Simulation summary

| compound | symmetry | functional | remark | result |
|---|---|---|---|---|
| VNi2Si2 | I4/mmm, tetragonal | WC | another spin order may be lower | total spin moment per formula unit 1.04 μB |
| Ca3HfV12O32 | C2/m | r²SCAN+U | the magnetic order is undecided | magnetic moment per formula unit 6.00 μB |
| Zr2ZnAl3 | R-3m, rhombohedral | DFT-r2SCAN | - | net magnetic moment 0.00 μB/formula unit |
| Heusler Co2VGa | - | BLYP | - | M_tot per f.u. 2.0 μB |
| NaGaSiO4 | Pna21 | DFT-r2SCAN | - | net moment 0.00 μB/formula unit |
| Li3MgTaO5 | P-1, triclinic | DFT-PBEsol | - | total magnetic moment per formula unit 0.00 μB |
| LiCoMo2O8 | C2/c, monoclinic | DFT-r2SCAN | - | magnetic moment per formula unit 0.00 μB |
| TaNi2Ir | Cmcm, orthorhombic | DFT-r2SCAN | - | magnetic moment 0.00 μB/formula unit |
| Re2FeCu | Pmm2 | DFT-PBEsol | another spin order may be lower | net magnetic moment 1.40 μB per formula unit |
| LiThPt | P-62m, hexagonal | DFT-r2SCAN | - | total spin moment per formula unit 0.00 μB |
| ScMgV2Al3 | P-6m2, hexagonal | DFT-r2SCAN | - | net magnetic moment 0.00 μB per formula unit |
| Li2CoO3 | C2/m, monoclinic | DFT-r2SCAN | - | total spin moment per formula unit 0.00 μB |
| MgI2 | P6_3mc, hexagonal | r²SCAN+rVV10 | - | total spin moment 0.00 μB per formula unit |
| LiBe2AlS4 | Pmn21 | DFT-r2SCAN | - | total spin moment 0.00 μB per formula unit |
| SbPoCl | P6_3mc, hexagonal | r²SCAN+rVV10 | - | total magnetic moment per formula unit 0.00 μB |
| CsPrS2 | R-3m, rhombohedral | DFT-r2SCAN | 4f moments left out | net moment per formula unit 0.00 μB |